HSE06 gives Ca3SSe2 (Immm) a computed E_gap of 3.10 eV. r²SCAN+rVV10 gives ScNaGe2Cl8 (P-1) a valence-band density-of-states effective mass of 2.2 m_e, an effective valence band density of states (300 K) of 8.4e+19 cm⁻³ and an energy separation between the two highest valence bands of 0.08 eV.